| Formula | Symmetry | Case | Functional | Result |
|---|---|---|---|---|
| Lu2Ge2O5 | #164 | - | HSE06@PBE | computed smallest valence-to-conduction band gap at the same k-point 1.863 eV |
| ReSb4 | #2 | (010) slab, 19.4 Å film | optB88-vdW | computed band gap Eg 0.00 eV |
| LiNi2FeO4 | #139 | - | r²SCANh | formation energy -1.74 eV/atom |
| NiAg2Al | #216 | - | PBEsol | average DOS within approximately ±0.2 eV of the Fermi level 0.411 states/eV per atom; mean Fermi velocity ⟨vF⟩ 8.561 10⁵ m/s; elastic stiffness coefficient c11 139.8 GPa; elastic stiffness coefficient c12 143.9 GPa; elastic stiffness coefficient c44 48.24 GPa |
| RbAuBr2 | Pnma | - | r²SCAN+rVV10 | magnetic moment 0.00 Bohr magnetons per atom |
| Sr2(O2)F2 | #12 | - | HSE06 | computed direct band gap 5.60 eV |
| PtCuAl3 | #156 | - | PET-OMat-S (machine-learned potential) | mean atomic volume 15.7 A^3/atom |
| Ti2NbAu | #131 | - | r²SCAN+rVV10 | magnetic moment 0.00 Bohr magnetons per atom |
| MgZnSe2 | #156 | -0.5% biaxial strain in the (0001) plane | PBE | electron band mass 0.13 m_0 |
| CsRu2O5F | #74 | - | r²SCAN | crystallographic density Dx 5.44 g cm⁻³; energy above the lowest-energy combination of other phases 67 meV per atom; cohesive energy Ec 4.56 eV/atom; density of states at the Fermi level 0.15 per eV per atom |
| Hf2TiTaN4 | #119 | - | RPBE | mean atomic volume 11.2 A^3/atom |
| Pb2CdUO6 | #14 | - | r²SCAN | computed band gap Eg 1.91 eV |
| ZrZnAl2 | #123 | - | r²SCAN | crystallographic density Dx 5.23 g cm⁻³; energy above the lowest-energy combination of other phases -15 meV per atom; cohesive energy Ec 4.10 eV/atom; density of states at the Fermi level 0.23 per eV per atom |
| hcp magnesium | - | - | r²SCAN | in-plane ρλ product 11.03 10⁻¹⁶ Ω m²; (ρλ)_c 9.910 10⁻¹⁶ Ω m² |
| GaGe2Te | #160 | - | r²SCAN+D4 | electron band mass 0.12 m_0 |
| Sr2C7P | #2 | - | r²SCAN+rVV10 | crystallographic density Dx 3.13 g cm⁻³; energy above the lowest-energy combination of other phases 17 meV per atom; cohesive energy Ec 6.53 eV/atom; density of states at the Fermi level 0.22 per eV per atom |